1. monoclinic ZrHfS3Te (Cm): r2SCAN+D3(BJ) volume of the unit cell 600.5 Å³, number of atoms in the cell 24
2. orthorhombic La2IrNi2 (Immm): r2SCAN unit cell volume 196.7 Å³, number of formula units Z 2
3. hexagonal YAuZn (P-62m): r2SCAN unit cell volume 185.0 Å³, number of atoms in the cell 9
4. Zr3Nb2MoN6 (P3m1): r2SCAN unit cell volume 134.4 Å³, number of atoms in the cell 12
5. tetragonal Sn4SeSTe2 (P4/mmm): PBEsol unit-cell volume 226.2 Å³, number of formula units Z 1
6. trigonal Lu3As2S (P-3m1): mBEEF volume of the conventional unit cell 128.1 Å³, number of formula units Z 1, volume per atom 21.35 Å³
7. tetragonal FeWO4Cl (P4/nmm): r2SCAN unit-cell volume 238.3 Å³, number of formula units Z 2
8. trigonal In4GaAlP6 (P3m1): optB88-vdW cell volume V 300.2 Å³, number of formula units Z 1
9. monoclinic Li3Mg2BiO6 (C2/m): r2SCAN-L cell volume 238.2 Å³, number of formula units Z 2
10. orthorhombic MgPd2 (Pnma): HISS conventional cell volume (12 atoms) 184.5 Å³, volume per atom 15.37 Å³
11. monoclinic Ge3SiC4 (Cm): MACE-MPA-0 (machine-learned potential) unit-cell volume 197.8 Å³, number of formula units Z 2, volume per atom 12.36 Å³
12. tetragonal Bi2O3 (P-421c): r2SCANh volume of the conventional unit cell (20 atoms) 345.6 Å³, volume per atom 17.28 Å³